Simulation summary

Cd (0001) coating on TiAl-terminated Ti3AlN (111) by r2SCAN+rVV10 → interfacial cleavage energy 2.34 J/m2, W_adh (upper limit 2 × metal surface energy) 0.92 J/m2, equilibrium contact angle 0 degrees, interface spacing 2.30 Å
YPtSb (110)/TiS3 (10-1) interface by r2SCAN+rVV10 → work of separation (WoS) 1.31 J/m2, minimum atom–atom distance between film and substrate 2.45 Å, dipole potential step across the interface -1.03 eV
P-3m1 La2O3(0001) on P-4m2 AlInP2(100) [zincblende (110)] by r2SCAN+rVV10 → work of separation (WoS) 1.60 J/m2, minimum atom–atom distance between film and substrate 1.75 Å, dipole potential step across the interface -2.08 eV
AlGaAs2 (001) [zincblende (100)]/TiS2 (0001) interface by r2SCAN+rVV10 → work of separation (WoS) 0.37 J/m2, minimum atom–atom distance between film and substrate 2.41 Å, dipole potential step across the interface -0.76 eV
Li (110)/PtSi (011) interface by r2SCAN+rVV10 → work of separation (WoS) 2.33 J/m2, minimum atom–atom distance between film and substrate 2.48 Å, contact potential difference (CPD) -1.70 eV
LiCl (100)/Mg2Ge (110) interface by r2SCAN+rVV10 → work of separation (WoS) 0.322 J/m2, minimum atom–atom distance between film and substrate 2.50 Å, dipole potential step across the interface -0.897 eV
BaMoO3 (100)/KAs (001) interface by r2SCAN+rVV10 (remark: this method failed a lab check: work of separation) → work of separation (WoS) 1.27 J/m2
Cr2AlC (10-10)/CuAl (11-2) interface by r2SCAN+rVV10 → work of separation (WoS) 2.72 J/m2, minimum atom–atom distance between film and substrate 2.02 Å, contact potential difference (CPD) 0.18 eV